Compound & Space group & Method & Result \\
\hline
Cd3 Hg1 S3 Se1 & P1 & Stillinger-Weber (force field) & volume per atom 25.6 Å^3/atom \\
PdTe$_2$/ML GaS contact & - & r2SCAN+rVV10 & rigid work of separation 0.224 J/m2; interlayer distance 3.556 Å; contact work function 4.793 eV; vacuum level with the sheet relative to that without it -0.138 eV \\
Al1 P1 S4 & I222 & r2SCAN+rVV10 & average on-site IFC (Al) 219 N/m; average on-site IFC (P) 384 N/m; average on-site IFC (S) 174 N/m \\
Ag1 Cl4 Li1 Na2 & Imma & DFT-r2SCAN & heat of formation -1.71 eV/atom \\